Calculated properties

We ran PBEsol on Fe3O4 (F-43m) and found that its cell volume V (56 atoms) is 576.0 Å³.

When rhombohedral WS2 is calculated with rev-vdW-DF2, the unit cell volume (hexagonal axes) is 161.6 Å³ and the number of atoms in the cell is 9.

When monoclinic InGaO3 (C2/m) is calculated with MACE-MPA-0 (machine-learned potential), the cell volume is 257.2 Å³ and the number of formula units Z is 4.

When K3InNb2O8 (P-3m1) is calculated with r2SCAN+D3(BJ)-ATM, the unit cell volume is 229.3 Å³ and the number of atoms in the cell is 14.

We ran r2SCAN on Ca3Ga3TaSi2O14 (P321) and found that its volume of the conventional unit cell (23 atoms) is 283.4 Å³.

We ran MACE-MPA-0 (machine-learned potential) on PtPdCu6 (P4/mmm) and found that its volume of the conventional unit cell is 103.6 Å³, its number of atoms in the cell is 8 and its volume per atom is 12.95 Å³.

We ran r2SCAN+rVV10 on CrUO5(SO4) (P21/c) and found that its cell volume is 763.2 Å³, its number of formula units Z is 4 and its volume per atom is 15.90 Å³.

We ran PBEsol on La2TaNbO8 (P2) and found that its cell volume is 162.2 Å³ and its number of atoms in the cell is 12.

We ran PET-MAD-S 1.6 (machine-learned potential) on ordered Ba2Sb0.5P0.5 (Cmcm) and found that its cell volume (24 atoms) is 939.5 Å³ and its volume per atom is 39.15 Å³.

When CsFeInF6 (Imma) is calculated with PBE+U, the unit cell volume is 668.2 Å³, the number of formula units Z is 4 and the volume per atom is 18.56 Å³.

We ran r2SCAN+rVV10 on NaB3O5 (C2/c) and found that its unit-cell volume (72 atoms) is 686.9 Å³.

When ordered AlAs0.5Sb0.5 (R3m) is calculated with SevenNet-l3i5 (machine-learned potential), the cell volume (hexagonal axes, 12 atoms) is 325.0 Å³ and the volume per atom is 27.08 Å³.